{"compound": "AgTmGe2Se4", "space_group": "Cm", "method": "a switching path (energies and Berry phases in r2SCAN+rVV10)", "ideal switching field [MV/cm]": 6.1}
{"compound": "LiBiSe2", "space_group": "Fdd2", "method": "a switching path (energies and Berry phases in r2SCAN+D4)", "ideal switching field [MV/cm]": 0.2}